Within DFT-PBEsol, orthorhombic Nb2TaMo in Cmm2 is found to have a density of states within about 0.2 eV of the Fermi energy of 1.013 states/eV per atom, an avg. Fermi velocity vF of 4.977 10⁵ m/s, a Hill shear modulus of 58.03 GPa, an E_Hill of 159.1 GPa, an intraband plasma frequency ωp (isotropic average) of 7.578 eV and a direction-averaged ρλ of 5.757 10⁻¹⁶ Ω m². Within DFT-r2SCAN, hexagonal Zr2OS in P6_3/mmc is found to have a ΔEf of -2.08 eV atom⁻¹. triclinic ZnIn2TeSe3 in P1 was studied in r2SCAN+rVV10, where its energy above the convex hull equals 9 meV per atom, its cohesive energy Ec equals 3.17 eV atom⁻¹, its volumetric mass density equals 5.49 g/cm3 and its formation enthalpy with spin-orbit coupling equals -0.660 eV atom⁻¹. Within DFT-r2SCAN, hexagonal BaCuZn in P6_3/mmc is found to have a g(EF) of 0.69 per eV per atom. Within DFT-r2SCAN, Na2AsH in I4mm is found to have a DOS effective mass md* of the conduction band of 0.22 m₀, an effective DOS Nc (T = 300 K) of 2.7e+18 cm^-3, a splitting between the lowest and second-lowest conduction bands of 3.85 eV, a mh of 1.4 m₀, a valence band DOS mass of 2.5 m₀ and an effective density of states at the valence band edge at 300 K of 9.7e+19 cm^-3. Within r2SCAN+rVV10 shifted to the HSE06 gap, orthorhombic BaHoAuTe3 in Cmcm (remark: 4f levels left out) is found to have a theoretical absorption onset energy minus bandgap of 0.71 eV, an absorption threshold for vertical transitions at α = 10 μm⁻¹ of 2.81 eV, an α_dir(589 nm) of 3.7 per μm and a maximum theoretical PV efficiency for a 0.5-micrometer-thick absorber (direct absorption only) of 18.5 %. The (150) face of orthorhombic LaPdIn4 in Cmcm was studied in RPBE, where its surface energy σ equals 0.60 J/m2. Within DFT-HSE06, a nitrogen monovacancy (V_N) in triclinic C6H3N2SBr in P-1 (Wyckoff position 2i (0.31, 0.73, 0.94)) is found to have an acceptor ionization energy (0/-1) of 2.66 eV and a trap depth Ec − Et (0/-1) of 0.58 eV. Within r2SCAN+rVV10, In2O3(100) covered by Na2HgO2(001), coincidence cell 2 is found to have a minimum interfacial distance of 2.02 Å. tetragonal SrMgBi2 in I4/mmm was studied in r2SCAN+rVV10, where its bandgap calculated with spin–orbit coupling (SOC) equals 0.00 eV. The (010) face of orthorhombic Pd2B in Pnnm (12.7 Å thick film) was studied in optB88-vdW, where its density of states within about 0.2 eV of the Fermi energy equals 0.312 states/eV per atom. Within RPBE, monoclinic BaAu2Zn3 in C2/m (compare: structure) is found to have an Eg (RPBE) of 0.00 eV. Ni15GaAl4 in P4/mmm was studied in DFT-r2SCAN, where its average volume of nickel atoms by Bader partitioning equals 12.6 Å³, its average volume of gallium atoms by Bader partitioning equals 10.9 Å³ and its average volume of aluminum atoms by Bader partitioning equals 5.0 Å³. monoclinic NiAsF in P2_1 was studied in r2SCAN shifted to the HSE06 gap, where its theoretical absorption onset energy minus bandgap equals 0.40 eV, its absorption threshold for vertical transitions at α = 10 μm⁻¹ equals 1.26 eV, its α_dir(589 nm) equals 68 per μm and its maximum theoretical PV efficiency for a 0.5-micrometer-thick absorber (direct absorption only) equals 16.5 %. BaCuCrF7 in Cc was studied in r2SCAN+U, where its DOS effective mass md* of the conduction band equals 8.0 m₀, its effective DOS Nc (T = 300 K) equals 5.6e+20 cm^-3, its energy difference from the first conduction band to the next with the same spin equals 0.10 eV, its ΔE from CBM to opposite-spin CBM equals 2.60 eV, its mh equals 13 m₀ and its valence band DOS mass equals 11 m₀. tetragonal SrHfO3 in I4/mcm (+1.5% uniaxial strain along [110], other dimensions held) was studied in HSE06+BSE, where its Eb (lowest direct exciton) equals 0.535 eV and its n(589 nm) with excitonic effects equals 2.132.